With r²SCAN, we obtain for cubic Sc4P3S (Pm-3m) a real part of the dielectric function at 633 nm of 6.9 and an imaginary part of the dielectric function at 633 nm of 8.2.

With r²SCAN, we obtain for ZrZn2Ga (P4/mmm) a 4d-projected local density of states at the Fermi level per eV per zirconium atom of 0.79, a 3d-projected local density of states at the Fermi level per eV per zinc atom of 0.010, a 4s-projected local density of states at the Fermi level per eV per gallium atom of 0.004 and a 4p-projected local density of states at the Fermi level per eV per gallium atom of 0.15.

Calculations on orthorhombic Na2UO2(P2O7) (Pna2_1) with r²SCAN yield a conduction-band density-of-states effective mass of 48 m_0, a N_c at 300 K of 8.3e+21 cm⁻³, an energy separation to the next conduction band of 0.00 eV, a hole effective mass m_p* of 2.8 m_0, an effective hole mass for density of states calculations of 3.8 m_0 and an effective density of states for holes at T = 300 K of 1.9e+20 cm⁻³.

Calculations on monoclinic CsBiPdF6 (Cm) with r²SCAN yield a conduction-band density-of-states effective mass of 1.9 m_0, a N_c at 300 K of 6.7e+19 cm⁻³, an energy separation to the next conduction band of 2.38 eV, a hole effective mass m_p* of 3.6 m_0, an effective hole mass for density of states calculations of 3.4 m_0 and an effective density of states for holes at T = 300 K of 1.6e+20 cm⁻³.